CaZn₂Sb₂ in #164, p-type carriers; r2SCAN + spin-orbit coupling (remark: The undoped crystal's own electrons and holes change the coefficient by 10 μV/K or more up to 10¹⁹ per cm³ at 300 K, up to 10¹⁹ at 600 K and up to 10²⁰ at 900 K, and the second set's often at heavier doping and lower temperature too. Those values, of which some even have their sign reversed, hang on the overlap, and on giving electrons and holes the same relaxation time. r2SCAN can close a real gap. HSE06 gives these bands a gap of 0.27 eV); highest power factor over relaxation time (with a coefficient of at least 100 microvolt per K, 300 K): 3.8 ×10¹⁰ W/(m K² s); highest power factor over relaxation time (with a coefficient of at least 100 microvolt per K, 600 K): 9.4 ×10¹⁰ W/(m K² s); highest power factor over relaxation time (with a coefficient of at least 100 microvolt per K, 900 K): 15 ×10¹⁰ W/(m K² s)
Ho(TeO₃)Cl in #62; r2SCAN; mean Bader basin volume (Ho): 13.4 Å³; mean Bader basin volume (Te): 21.1 Å³; mean Bader basin volume (Cl): 32.8 Å³; mean Bader basin volume (O): 16.1 Å³
BiSeCl in #11; LDA; volume: 28.2 Å³ per atom
Ca3Al3N5 in P-1; HSE06; computed least direct gap: 3.96 eV
Rh₄Pt₄Sn in #139; r2SCAN; permittivity at 633 nm (ε1): -16; permittivity at 633 nm (ε2): 25
Zn₄SbP₃Br₄ in #8; LDA (remark: doubtful: it includes the strain energy of another functional's geometry); formation energy: -0.62 eV per atom
Y₂C₃N₆ in #12, +2.4% (001) biaxial strain, out-of-plane dimension fixed; SCAN; computed smallest direct gap: 2.995 eV
Pd3Ag2S in P4132; r2SCAN; field gradient Vzz (Ag): -0.75 ×10²¹ V/m²; field gradient's asymmetry (Ag): 0.00; field gradient Vzz (S): 1.55 ×10²¹ V/m²; field gradient's asymmetry (S): 0.00; quadrupole coupling size (S): 2.60 MHz; highest NQR line (S): 1.30 MHz